C10H10Br8N2Sn in #2
functional: r²SCAN+rVV10
second-order elastic constant C45: 0.4 GPa
second-order elastic constant C46: -0.4 GPa
second-order elastic constant C56: -0.6 GPa

Ba3Mn2Ge4O14 in #5
functional: r²SCAN+U
second-order elastic constant C11: 147 GPa
second-order elastic constant C12: 69.2 GPa
second-order elastic constant C13: 60.5 GPa
second-order elastic constant C22: 167 GPa
second-order elastic constant C23: 59.1 GPa
second-order elastic constant C33: 147 GPa

SrSnF6 in R-3
functional: DFT (r2SCAN)
second-order elastic constant C11: 14.2 GPa
second-order elastic constant C12: -10.1 GPa
second-order elastic constant C13: 3.9 GPa
second-order elastic constant C33: 20.6 GPa
second-order elastic constant C44: 14.0 GPa
second-order elastic constant C14: -8.2 GPa

C6H8K2O8 in P21/c
functional: r²SCAN+rVV10
second-order elastic constant C44: 23.9 GPa
second-order elastic constant C55: 20.4 GPa
second-order elastic constant C66: 14.0 GPa
second-order elastic constant C15: -4.5 GPa
second-order elastic constant C25: -1.0 GPa
second-order elastic constant C35: -11.8 GPa

C16H28Mg3N2O24 in P-1
functional: r²SCAN+rVV10
second-order elastic constant C24: -3.6 GPa
second-order elastic constant C25: 2.1 GPa
second-order elastic constant C26: 22.9 GPa
second-order elastic constant C34: -0.4 GPa
second-order elastic constant C35: 1.9 GPa
second-order elastic constant C36: -1.2 GPa

CuV2O6 in #15
functional: DFT (r2SCAN)
second-order elastic constant C44: 24.0 GPa
second-order elastic constant C55: 26.7 GPa
second-order elastic constant C66: 50.3 GPa
second-order elastic constant C15: -17.2 GPa
second-order elastic constant C25: -9.0 GPa
second-order elastic constant C35: -11.1 GPa

fcc Zr
functional: DFT (r2SCAN)
second-order elastic constant C11: 113 GPa
second-order elastic constant C12: 77.7 GPa
second-order elastic constant C44: 50.7 GPa

SrLaGe2 in Pmc21
functional: DFT (r2SCAN)
second-order elastic constant C11: 93.0 GPa
second-order elastic constant C12: 24.0 GPa
second-order elastic constant C13: 36.7 GPa
second-order elastic constant C22: 94.0 GPa
second-order elastic constant C23: 32.1 GPa
second-order elastic constant C33: 105 GPa